[DFT-PBEsol] PtCo4Ni3 (Pmm2): longest Pt–X distance (X = first-shell neighbor) = 2.594 Å